r2SCAN+rVV10 and r2SCAN run on PbCN2 (space group Pnma) finished: α_e = 2.16, electron polaron stabilization energy = 84 meV, electron-polaron mass m_pol = 0.79 m₀, average energy of the polar longitudinal-optic modes = 38 meV
r2SCAN+rVV10 and r2SCAN run on tetragonal ordered AgIn0.5Al0.5Te2 (space group #82) finished: α_e = 0.199, electron polaron stabilization energy = 4.5 meV, electron-polaron mass m_pol = 0.11 m₀, valence-band Fröhlich constant = 0.386, binding energy of the hole polaron = 8.8 meV, average energy of the polar longitudinal-optic modes = 23 meV
r2SCAN meta-GGA run on monoclinic Y2Mo4O15 (space group #14) finished: α_e = 4.79, electron polaron stabilization energy = 300 meV, electron-polaron mass m_pol = 10 m₀, average energy of the polar longitudinal-optic modes = 59 meV
r2SCAN+rVV10 and r2SCAN run on monoclinic SnSe (space group #11) finished: α_e = 0.535, electron polaron stabilization energy = 11 meV, electron-polaron mass m_pol = 0.22 m₀, valence-band Fröhlich constant = 0.357, binding energy of the hole polaron = 7.4 meV, effective mass of the hole polaron = 0.14 m₀
r2SCAN meta-GGA run on triclinic ordered CaTiGe0.25Si0.75O5 (space group #1) finished: α_e = 4.43, electron polaron stabilization energy = 354 meV, valence-band Fröhlich constant = 6.88, average energy of the polar longitudinal-optic modes = 75 meV
r2SCAN+rVV10 and r2SCAN run on orthorhombic Sr3In2As4 (space group #58) finished: α_e = 0.309, electron polaron stabilization energy = 6.9 meV, electron-polaron mass m_pol = 0.092 m₀, valence-band Fröhlich constant = 0.645, binding energy of the hole polaron = 14 meV, average energy of the polar longitudinal-optic modes = 22 meV
r2SCAN meta-GGA run on trigonal ordered Cd0.5Zn0.5S (space group #156) finished: α_e = 0.564, electron polaron stabilization energy = 22 meV, electron-polaron mass m_pol = 0.20 m₀, valence-band Fröhlich constant = 1.27, binding energy of the hole polaron = 50 meV, effective mass of the hole polaron = 1.4 m₀
r2SCAN+rVV10 and r2SCAN run on monoclinic SrGe2F6 (space group #12) finished: α_e = 4.27, electron polaron stabilization energy = 188 meV, electron-polaron mass m_pol = 2.6 m₀, valence-band Fröhlich constant = 11.6, average energy of the polar longitudinal-optic modes = 41 meV
r2SCAN meta-GGA run on orthorhombic Nb2Ni3S8 (space group #55) finished: α_e = 0.166, electron polaron stabilization energy = 4.8 meV, electron-polaron mass m_pol = 0.71 m₀, average energy of the polar longitudinal-optic modes = 29 meV
r2SCAN meta-GGA run on Ba2Sc2O5 (space group Ima2) finished: α_e = 2.61, electron polaron stabilization energy = 170 meV, electron-polaron mass m_pol = 1.3 m₀, valence-band Fröhlich constant = 3.49, binding energy of the hole polaron = 233 meV
r2SCAN meta-GGA run on Ti3Ni4Bi4 (space group I-42m) finished: α_e = 0.203, electron polaron stabilization energy = 6.3 meV, electron-polaron mass m_pol = 1.2 m₀, valence-band Fröhlich constant = 0.183, binding energy of the hole polaron = 5.7 meV, effective mass of the hole polaron = 0.90 m₀
r2SCAN meta-GGA run on tetragonal SrGeN2 (space group #122) finished: α_e = 1.05, electron polaron stabilization energy = 62 meV, electron-polaron mass m_pol = 0.37 m₀, valence-band Fröhlich constant = 2.37, binding energy of the hole polaron = 147 meV, effective mass of the hole polaron = 2.8 m₀
r2SCAN+rVV10 and r2SCAN run on orthorhombic SrGa2Se4 (space group #66) finished: α_e = 0.982, electron polaron stabilization energy = 25 meV, electron-polaron mass m_pol = 0.42 m₀, average energy of the polar longitudinal-optic modes = 25 meV
r2SCAN meta-GGA run on hexagonal SrInAsO (space group #186) finished: α_e = 0.556, electron polaron stabilization energy = 19 meV, electron-polaron mass m_pol = 0.15 m₀, valence-band Fröhlich constant = 1.07, binding energy of the hole polaron = 38 meV
r2SCAN+rVV10 and r2SCAN run on tetragonal ordered MgTe0.75Se0.25 (space group #115) finished: α_e = 0.635, electron polaron stabilization energy = 24 meV, electron-polaron mass m_pol = 0.28 m₀, valence-band Fröhlich constant = 1.28, binding energy of the hole polaron = 49 meV
r2SCAN meta-GGA run on catangasite (Ca3Ga3TaSi2O14) finished: α_e = 4.39, electron polaron stabilization energy = 223 meV, average energy of the polar longitudinal-optic modes = 47 meV